BaIrIn2 [Cmcm] was studied in optB86b-vdW, where its unit-cell volume equals 409.3 Å³ and its number of formula units Z equals 4. BeMgSi [P4/nmm] was studied in r2SCAN, where its unit-cell volume (Z = 2) equals 89.52 Å³.